With r2SCAN meta-GGA, we obtain for monoclinic Na3TbEr2S6 (space group C2/m, monoclinic) a ⟨q_Bader⟩(Na) of 0.87 e, a ⟨q_Bader⟩(Tb) of 1.96 e, a ⟨q_Bader⟩(Er) of 1.97 e and a ⟨q_Bader⟩(S) of -1.42 e.
With r2SCAN meta-GGA, we obtain for orthorhombic Pd3ScO6 (space group Cmmm, orthorhombic) a ⟨q_Bader⟩(Pd) of 1.23 e, a ⟨q_Bader⟩(Sc) of 2.15 e and a ⟨q_Bader⟩(O) of -0.97 e.
Calculations on orthorhombic In3BrCl5 (space group Cmmm, orthorhombic) with r2SCAN+rVV10 yield a ⟨q_Bader⟩(In) of 1.26 e, a ⟨q_Bader⟩(Br) of -0.56 e and a ⟨q_Bader⟩(Cl) of -0.65 e.
Calculations on hexagonal CsGa3(SeO3)2F6 (space group P63mc, hexagonal) with r2SCAN meta-GGA yield a ⟨q_Bader⟩(Cs) of 0.94 e, a ⟨q_Bader⟩(Ga) of 2.16 e, a ⟨q_Bader⟩(Se) of 2.15 e, a ⟨q_Bader⟩(O) of -1.17 e and a ⟨q_Bader⟩(F) of -0.78 e.
Calculations on rhombohedral La3Ni2RhPt6 (space group R-3m, rhombohedral) with r2SCAN meta-GGA yield a ⟨q_Bader⟩(La) of 1.57 e, a ⟨q_Bader⟩(Ni) of 0.14 e, a ⟨q_Bader⟩(Rh) of -0.48 e and a ⟨q_Bader⟩(Pt) of -0.75 e.
With r2SCAN meta-GGA, we obtain for MgAgCd2 (space group Pmmn) a ⟨q_Bader⟩(Mg) of 1.54 e, a ⟨q_Bader⟩(Ag) of -0.78 e and a ⟨q_Bader⟩(Cd) of -0.38 e.
With r2SCAN+rVV10, we obtain for monoclinic C7H9FO2 (space group C2/c, monoclinic) a ⟨q_Bader⟩(C) of 0.34 e, a ⟨q_Bader⟩(H) of 0.08 e, a ⟨q_Bader⟩(O) of -1.20 e and a ⟨q_Bader⟩(F) of -0.68 e.
Calculations on monoclinic Ca2Ru2Ga2C (space group C2/m, monoclinic) with r2SCAN meta-GGA yield a ⟨q_Bader⟩(Ca) of 1.42 e, a ⟨q_Bader⟩(Ru) of -0.53 e, a ⟨q_Bader⟩(Ga) of -0.37 e and a ⟨q_Bader⟩(C) of -1.04 e.
Calculations on monoclinic NdMoReO8 (space group P21/c, monoclinic) with r2SCAN meta-GGA yield a ⟨q_Bader⟩(Nd) of 2.38 e, a ⟨q_Bader⟩(Mo) of 2.75 e, a ⟨q_Bader⟩(Re) of 2.98 e and a ⟨q_Bader⟩(O) of -1.01 e.
Calculations on orthorhombic Sc6MnRu5 (space group Immm, orthorhombic) with r2SCAN meta-GGA yield a ⟨q_Bader⟩(Sc) of 1.47 e, a ⟨q_Bader⟩(Mn) of -0.44 e and a ⟨q_Bader⟩(Ru) of -1.67 e.
With r2SCAN+rVV10, we obtain for cubic K6CaCl8 (space group Fm-3m, cubic) a ⟨q_Bader⟩(K) of 0.85 e, a ⟨q_Bader⟩(Ca) of 1.59 e and a ⟨q_Bader⟩(Cl) of -0.84 e.
With r2SCAN meta-GGA, we obtain for Y2MnB6 (space group Pbam) a ⟨q_Bader⟩(Y) of 1.69 e, a ⟨q_Bader⟩(Mn) of 0.63 e and a ⟨q_Bader⟩(B) of -0.67 e.
With r2SCAN+rVV10, we obtain for monoclinic Ca3Au2Sb2 (space group C2/m, monoclinic) a ⟨q_Bader⟩(Ca) of 1.41 e, a ⟨q_Bader⟩(Au) of -0.92 e and a ⟨q_Bader⟩(Sb) of -1.20 e.
Calculations on rhombohedral Rb2Cd3ScF12 (space group R-3m, rhombohedral) with r2SCAN meta-GGA yield a ⟨q_Bader⟩(Rb) of 0.95 e, a ⟨q_Bader⟩(Cd) of 1.57 e, a ⟨q_Bader⟩(Sc) of 2.25 e and a ⟨q_Bader⟩(F) of -0.74 e.
With r2SCAN meta-GGA, we obtain for tetragonal Pd2Pt6Ga (space group P42/mnm, tetragonal) a ⟨q_Bader⟩(Pd) of 0.05 e, a ⟨q_Bader⟩(Pt) of -0.18 e and a ⟨q_Bader⟩(Ga) of 0.98 e.
With r2SCAN meta-GGA, we obtain for trigonal CsKHgF6 (space group P3m1, trigonal) a ⟨q_Bader⟩(Cs) of 0.95 e, a ⟨q_Bader⟩(K) of 0.93 e, a ⟨q_Bader⟩(Hg) of 1.78 e and a ⟨q_Bader⟩(F) of -0.61 e.
With r2SCAN meta-GGA, we obtain for monoclinic YSiSe3 (space group P21/c, monoclinic) a ⟨q_Bader⟩(Y) of 2.00 e, a ⟨q_Bader⟩(Si) of 1.68 e and a ⟨q_Bader⟩(Se) of -1.23 e.
Calculations on cubic NaWO3 (space group Pm-3m, cubic) with r2SCAN+U yield a ⟨q_Bader⟩(Na) of 0.91 e, a ⟨q_Bader⟩(W) of 2.88 e and a ⟨q_Bader⟩(O) of -1.26 e.
Calculations on monoclinic KTi2Br7 (space group P21/m, monoclinic) with r2SCAN+U+rVV10 yield a ⟨q_Bader⟩(K) of 0.90 e, a ⟨q_Bader⟩(Ti) of 1.78 e and a ⟨q_Bader⟩(Br) of -0.64 e.
With r2SCAN meta-GGA, we obtain for cubic MnCoCuGa (space group F-43m, cubic) a ⟨q_Bader⟩(Mn) of 0.57 e, a ⟨q_Bader⟩(Co) of -0.29 e, a ⟨q_Bader⟩(Cu) of -0.38 e and a ⟨q_Bader⟩(Ga) of 0.09 e.
With r2SCAN meta-GGA, we obtain for monoclinic K3Ac2BiO6 (space group C2/m, monoclinic) a ⟨q_Bader⟩(K) of 0.81 e, a ⟨q_Bader⟩(Bi) of 1.74 e, a ⟨q_Bader⟩(Ac) of 2.17 e and a ⟨q_Bader⟩(O) of -1.42 e.
Calculations on tetragonal La2MgNi4As3 (space group P-4m2, tetragonal) with r2SCAN meta-GGA yield a ⟨q_Bader⟩(La) of 1.49 e, a ⟨q_Bader⟩(Mg) of 1.49 e, a ⟨q_Bader⟩(Ni) of -0.45 e and a ⟨q_Bader⟩(As) of -0.89 e.
Calculations on monoclinic Ag5AuF4 (space group Cm, monoclinic) with r2SCAN meta-GGA yield a ⟨q_Bader⟩(Ag) of 0.55 e, a ⟨q_Bader⟩(Au) of 0.18 e and a ⟨q_Bader⟩(F) of -0.73 e.
With r2SCAN+U, we obtain for monoclinic MnP4O11 (space group P21/c, monoclinic) a ⟨q_Bader⟩(Mn) of 1.67 e, a ⟨q_Bader⟩(P) of 3.87 e and a ⟨q_Bader⟩(O) of -1.56 e.